Calculated properties

## Ba₃Sb₂O₆ in P-1, #2
r2SCAN results
stiffness matrix element C11: 75.7 GPa
stiffness matrix element C12: 24.6 GPa
stiffness matrix element C13: 36.7 GPa
stiffness matrix element C22: 76.2 GPa
stiffness matrix element C23: 40.6 GPa
stiffness matrix element C33: 54.9 GPa

## MgHgTe₂(01-18) slab in R3m, #160, terminated by MgHgTe₂ over MgHgTe₂, from the bulk band edges
r²SCAN+rVV10 results
surface EA: 4.88 eV

## MgAuCuSn in F-43m, #216
PBEsol results
volume per atom: 17.6 Å³ per atom

## Sr₂AgAu₆Ga in C2/m, #12
r2SCAN results
Im ε_inter at ħω = 0.5 eV: 75
Im ε_inter at ħω = 0.75 eV: 37
Im ε_inter at ħω = 1 eV: 26
Im ε_inter at ħω = 1.25 eV: 25
Im ε_inter at ħω = 1.5 eV: 20
Im ε_inter at ħω = 2 eV: 16

## ZnTi(BO₃)₂ in P2₁/c, #14, interstitial O (Oᵢ), in the growth that favours it most
r²SCAN with HSE06 band edges results
charge-state +2 formation energy (E_F at the VB maximum): 1.68 eV
charge-state +1 formation energy (E_F at the VB maximum): 2.42 eV
charge-state 0 formation energy (E_F at the VB maximum): 3.44 eV
charge-state -1 formation energy (E_F at the VB maximum): 6.22 eV
charge-state -2 formation energy (E_F at the VB maximum): 8.27 eV

## NiMnIn2O6 in P21/c
r²SCAN+U results
average phonon frequency of the Ni atoms: 237 cm⁻¹
average phonon frequency of the Mn atoms: 346 cm⁻¹
average phonon frequency of the In atoms: 159 cm⁻¹
average phonon frequency of the O atoms: 441 cm⁻¹

## Ac2Ti2O5S2 in I4/mmm
r2SCAN results
m_e*: 0.96 mₑ

## Ta2MnCo3 in R-3m
r2SCAN results
width of the energy range where the principal components of Re ε differ in sign: 0.00 eV
mean imaginary part of the interband dielectric function from 800 to 2500 nm: 54

## indium(III) phosphide, N–vacancy complex (N_{P}–V_{In})
HSE06 results
remark: N_P–v_In(+3) can rearrange into a lower defect; the host may rearrange around N_P–v_In(+3); N_P–v_In can rearrange into a lower defect; shallow levels aren't counted
highest thermodynamically stable charge state: 3 e

## FeNi₃Pt₄ in I4/mmm, #139
r2SCAN results
Im ε_inter at ħω = 3 eV: 13
Im ε_inter at ħω = 5 eV: 5.6

## La₂MgO₄ in I4/mmm, #139
r2SCAN results
n-type DOS effective mass: 0.58 mₑ
effective density of states at the conduction band edge at 300 K: 1.1e+19 cm^-3
energy offset of the second conduction band from the first: 1.37 eV
hole effective mass m_p*: 2.0 mₑ
m_h* (DOS): 6.6 mₑ
hole effective density of states (Nv) at 300 K: 4.2e+20 cm^-3

## Sc4CoAg in F-43m
r2SCAN results
remark: metallic, and in good metals electrons carry most of the heat
bulk modulus divided by modulus of rigidity: 3.00
speed of sound (longitudinal): 4.84 km s⁻¹
shear wave velocity: 2.33 km s⁻¹
average speed of sound: 2.62 km s⁻¹
Θ_D: 288 K
κ_min: 0.72 W/(m·K)